First-principles data

Formula & Space group & System & Functional & Result \\
\hline
Ca₂FeMoO₆ & No. 12 & - & r²SCAN+U & avg. spin mag. moment per Fe (own + induced) 4 μB \\
Mn₃OCl₅ & No. 2 & - & r²SCAN+U+rVV10 & net magnetization 0.0 Bohr magnetons per atom \\
manganese gallium nitride & No. 221 & (110) facet, 2 Mn termination above MnGaN & DFT-r2SCAN & work function φ 3.6 eV \\
AuAlTe₂ & No. 9 & - & DFT-HSE06 & computed band gap Eg 1.5 eV \\